[r2SCAN] orthorhombic CdBe2Se3 in Fdd2: stiffness matrix element C11 = 120 GPa, stiffness matrix element C12 = 31.6 GPa, stiffness matrix element C13 = 51.6 GPa, stiffness matrix element C22 = 125 GPa, stiffness matrix element C23 = 51.1 GPa, stiffness matrix element C33 = 93.9 GPa